Calculated properties

1. monoclinic CdZn₂Te₃ (Cc), (010) slab: DFT (r2SCAN) surface ionization energy 5.4 eV
2. orthorhombic SrCaSn (Pnma), (101) slab, SrSn termination above Sr, from the bulk band edges: DFT (r2SCAN) surface ionization energy 3.1 eV
3. monoclinic InGaAl₂P₂Sb₂ (Cm), (010) slab, 4.1 Å slab: HSE06@PBE surface ionization energy 5.7 eV
4. monoclinic K₃SiTe₃ (C2/m), (010) slab: DFT (r2SCAN) surface ionization energy 3.4 eV
5. orthorhombic RbF·H₂O (Pnma), (101) slab, F termination above RbH₂, from the bulk band edges: hybrid DFT (HSE06) surface ionization energy 8.3 eV
6. Sn2SiS4 (P21/c), (010) surface, ending in S over S and S, from the bulk band edges: hybrid DFT (HSE06) surface ionization energy 6.2 eV
7. PbFI, 2D sheet, uniaxially strained in-plane by +2%, normal to a shortest lattice vector, remaining dimensions unchanged: rMS-RPBEl ionization energy 6.5 eV
8. tetragonal cadmium(II) selenide (P4₂/mnm), (001) slab, 8.6 Å slab: N12 surface ionization energy 5.5 eV; vs lab value: CdSe (P63mc): surface ionisation energy 6.65 eV
9. tetragonal MgZn₃Te₄ (I4̄2m), (110) slab, Zn₂Te termination above Te, from the bulk band edges: r2SCAN+rVV10 surface ionization energy 5.7 eV
10. orthorhombic barium metaniobate (Pmma), (001) slab, 2 O termination above Nb₂O₂, from the bulk band edges: hybrid DFT (HSE06) surface ionization energy 7.5 eV
11. tetragonal PZT 25/75 (I4mm), (100) slab, a half-occupied layer of Pb₄O₄ termination above ZrTi₃O₈, from the bulk band edges: DFT (r2SCAN) surface ionization energy 5.3 eV
12. Hf3ZrTiSe10, sheet: DFT (PBEsol) (remark: doubtful: it relaxed to a cell whose proportions differ from the given one's by over 8%) ionization energy 5.3 eV